Simulation summary

silver cobalt telluride (AgCoTe₄) (C2/m) / r2SCAN+rVV10 / occupation n_4d per Ag atom: 9.8 / centre of gravity of the occupied Ag 4d states with respect to the Fermi energy: -4.99 eV / occupation n_3d per Co atom: 8.0 / centre of gravity of the occupied Co 3d states with respect to the Fermi energy: -1.83 eV / occupation n_5s per Te atom: 1.9 / centre of gravity of the occupied Te 5s states with respect to the Fermi energy: -11.68 eV